First-principles data

Compound & Symmetry & Case & Method & DOS within ~0.2 eV of E_F [states/eV per atom] \\
\hline
HfTi3C2N2 & P4mm & - & HISS & 0.202 \\
ZrAuAl2 & - & thin film exposing the (001) face, about 13 Å thick, orientation given in the ordered crystal's axes, with tin in place of the outermost aluminum & PBEsol & 0.580 \\
In3Ga & Pm-3m & - & BEEF-vdW & 0.580 \\
Hf5TaFe4 & P4/mmm & (101) surface, 9.2 Å film & HSE06 & 0.392 \\